Q: What does r²SCAN+rVV10 shifted to the HSE06 gap give for monoclinic La₄N₂Se₃ (C2/m)?
A: The computed absorption onset relative to the band gap is 0.63 eV, the direct absorption onset at α = 10 μm⁻¹ is 2.87 eV, the α_direct at λ = 589 nm is 0.00 per μm and the ideal solar cell efficiency for a 0.5 μm thick absorber with direct absorption only is 10.6 %.

Q: What does r²SCAN+rVV10 shifted to the HSE06 gap give for tetragonal Cs₄BiSbCl₁₂ (I4₁/amd)?
A: The computed absorption onset relative to the band gap is 0.07 eV, the direct absorption onset at α = 10 μm⁻¹ is 1.62 eV, the α_direct at λ = 589 nm is 0.028 per μm and the ideal solar cell efficiency for a 0.5 μm thick absorber with direct absorption only is 21.3 %.

Task: estimate the r²SCAN+rVV10 shifted to the HSE06 gap result for monoclinic PuS₂Br₂ (C2/m).
Answer: computed absorption onset relative to the band gap 0.18 eV, direct absorption onset at α = 10 μm⁻¹ 1.77 eV and ideal solar cell efficiency for a 0.5 μm thick absorber with direct absorption only 27.6 %

Task: estimate the r²SCAN shifted to the HSE06 gap result for monoclinic SrPd₂F₈ (C2/m).
Answer: computed absorption onset relative to the band gap 0.02 eV, direct absorption onset at α = 10 μm⁻¹ 3.27 eV, α_direct at λ = 589 nm 0.00 per μm and ideal solar cell efficiency for a 0.5 μm thick absorber with direct absorption only 2.4 %

Q: What does r²SCAN+rVV10 shifted to the HSE06 gap give for tetragonal FrBr₂ (I4/mmm)?
A: The computed absorption onset relative to the band gap is 0.02 eV, the direct absorption onset at α = 10 μm⁻¹ is 2.65 eV, the α_direct at λ = 589 nm is 0.00 per μm and the ideal solar cell efficiency for a 0.5 μm thick absorber with direct absorption only is 9.8 %.

Q: What does r²SCAN shifted to the HSE06 gap+SOC give for rhombohedral silver bismuth sulfide (R3̄m)?
A: The computed absorption onset relative to the band gap is 0.87 eV, the direct absorption onset at α = 10 μm⁻¹ is 2.36 eV, the α_direct at λ = 589 nm is 0.00 per μm and the ideal solar cell efficiency for a 0.5 μm thick absorber with direct absorption only is 9.4 %.

Task: estimate the r²SCAN+rVV10 shifted to the HSE06 gap result for K2AtBr5 (P-1).
Answer: computed absorption onset relative to the band gap 0.01 eV, direct absorption onset at α = 10 μm⁻¹ 2.48 eV, α_direct at λ = 589 nm 0.00 per μm and ideal solar cell efficiency for a 0.5 μm thick absorber with direct absorption only 12.8 %

Q: What does r²SCAN shifted to the HSE06 gap give for monoclinic TlCr₃Se₅ (C2/m)?
A: The computed absorption onset relative to the band gap is 0.59 eV, the direct absorption onset at α = 10 μm⁻¹ is 1.94 eV, the α_direct at λ = 589 nm is 21 per μm and the ideal solar cell efficiency for a 0.5 μm thick absorber with direct absorption only is 18.3 %.

Task: estimate the r²SCAN shifted to the HSE06 gap result for hexagonal Cu₃Ta₇O₁₉ (P6₃/m).
Answer: computed absorption onset relative to the band gap 0.42 eV, direct absorption onset at α = 10 μm⁻¹ 3.15 eV, α_direct at λ = 589 nm 0.00 per μm and ideal solar cell efficiency for a 0.5 μm thick absorber with direct absorption only 6.1 %

Task: estimate the r²SCAN+rVV10 shifted to the HSE06 gap result for monoclinic Cs₂Tl₂TeSe₂ (C2/m).
Answer: computed absorption onset relative to the band gap 0.48 eV, direct absorption onset at α = 10 μm⁻¹ 1.28 eV and ideal solar cell efficiency for a 0.5 μm thick absorber with direct absorption only 16.3 %

Q: What does r²SCAN+rVV10 shifted to the HSE06 gap give for tetragonal Rb₂HgPdBr₆ (I4/mmm)?
A: The computed absorption onset relative to the band gap is 0.23 eV, the direct absorption onset at α = 10 μm⁻¹ is 1.75 eV, the α_direct at λ = 589 nm is 29 per μm and the ideal solar cell efficiency for a 0.5 μm thick absorber with direct absorption only is 23.8 %.

Q: What does r²SCAN+U shifted to the HSE06 gap give for trigonal PbCoOsO₆ (P312)?
A: The computed absorption onset relative to the band gap is 0.23 eV, the direct absorption onset at α = 10 μm⁻¹ is 1.15 eV, the α_direct at λ = 589 nm is 29 per μm and the ideal solar cell efficiency for a 0.5 μm thick absorber with direct absorption only is 19.2 %.

Q: What does r²SCAN+rVV10 shifted to the HSE06 gap give for monoclinic Bi₂AlSe₄Br (C2/m)?
A: The computed absorption onset relative to the band gap is 0.33 eV, the direct absorption onset at α = 10 μm⁻¹ is 2.70 eV, the α_direct at λ = 589 nm is 0.49 per μm and the ideal solar cell efficiency for a 0.5 μm thick absorber with direct absorption only is 16.6 %.

Q: What does r²SCAN shifted to the HSE06 gap give for orthorhombic BaAc₂H₈ (Immm)?
A: The computed absorption onset relative to the band gap is 1.08 eV, the direct absorption onset at α = 10 μm⁻¹ is 3.69 eV, the α_direct at λ = 589 nm is 0.00 per μm and the ideal solar cell efficiency for a 0.5 μm thick absorber with direct absorption only is 0.6 %.

Task: estimate the r²SCAN+U shifted to the HSE06 gap result for monoclinic V₃O₅F (P2/m).
Answer: computed absorption onset relative to the band gap 0.25 eV, direct absorption onset at α = 10 μm⁻¹ 1.65 eV, α_direct at λ = 589 nm 39 per μm and ideal solar cell efficiency for a 0.5 μm thick absorber with direct absorption only 24.6 %

Task: estimate the r²SCAN shifted to the HSE06 gap result for trigonal Rb₃Hg₂F₉ (P3̄m1).
Answer: computed absorption onset relative to the band gap 0.00 eV, direct absorption onset at α = 10 μm⁻¹ 0.68 eV, α_direct at λ = 589 nm 15 per μm and ideal solar cell efficiency for a 0.5 μm thick absorber with direct absorption only 12.9 %

Q: What does r²SCAN+rVV10 shifted to the HSE06 gap give for triclinic TlAgHg₂Cl₈ (P1̄)?
A: The computed absorption onset relative to the band gap is 0.62 eV, the direct absorption onset at α = 10 μm⁻¹ is 3.60 eV, the α_direct at λ = 589 nm is 0.12 per μm and the ideal solar cell efficiency for a 0.5 μm thick absorber with direct absorption only is 10.4 %.

Q: What does r²SCAN+U shifted to the HSE06 gap give for Fe7Ti5O18 (P1)?
A: The computed absorption onset relative to the band gap is 0.09 eV, the direct absorption onset at α = 10 μm⁻¹ is 3.25 eV, the α_direct at λ = 589 nm is 0.97 per μm and the ideal solar cell efficiency for a 0.5 μm thick absorber with direct absorption only is 27.2 %.

Task: estimate the r²SCAN+rVV10 shifted to the HSE06 gap result for Rb2NaNpS4 (P2/m).
Answer: computed absorption onset relative to the band gap 0.27 eV, direct absorption onset at α = 10 μm⁻¹ 2.08 eV and ideal solar cell efficiency for a 0.5 μm thick absorber with direct absorption only 21.1 %

Task: estimate the r²SCAN+U shifted to the HSE06 gap result for trigonal manganese(III) fluoride (P321).
Answer: computed absorption onset relative to the band gap 0.02 eV, direct absorption onset at α = 10 μm⁻¹ 3.16 eV, α_direct at λ = 589 nm 0.00 per μm and ideal solar cell efficiency for a 0.5 μm thick absorber with direct absorption only 8.4 %

Q: What does r²SCAN+rVV10 shifted to the HSE06 gap give for Na3Ce2NpTe6 (C2/m)?
A: The computed absorption onset relative to the band gap is 0.46 eV, the direct absorption onset at α = 10 μm⁻¹ is 2.57 eV, the α_direct at λ = 589 nm is 1.3 per μm and the ideal solar cell efficiency for a 0.5 μm thick absorber with direct absorption only is 13.0 %.

Task: estimate the r²SCAN shifted to the HSE06 gap result for triclinic V₂Se₃ (P1).
Answer: computed absorption onset relative to the band gap 0.07 eV, direct absorption onset at α = 10 μm⁻¹ 1.26 eV, α_direct at λ = 589 nm 34 per μm and ideal solar cell efficiency for a 0.5 μm thick absorber with direct absorption only 29.9 %

Q: What does r²SCAN shifted to the HSE06 gap give for monoclinic NaV₅S₈ (Cm)?
A: The computed absorption onset relative to the band gap is 0.00 eV, the direct absorption onset at α = 10 μm⁻¹ is 1.50 eV, the α_direct at λ = 589 nm is 25 per μm and the ideal solar cell efficiency for a 0.5 μm thick absorber with direct absorption only is 32.7 %.

Q: What does r²SCAN+rVV10 shifted to the HSE06 gap give for monoclinic RbIn₂PaBr₈ (P2/m)?
A: The computed absorption onset relative to the band gap is 0.28 eV, the direct absorption onset at α = 10 μm⁻¹ is 2.02 eV, the α_direct at λ = 589 nm is 11 per μm and the ideal solar cell efficiency for a 0.5 μm thick absorber with direct absorption only is 21.1 %.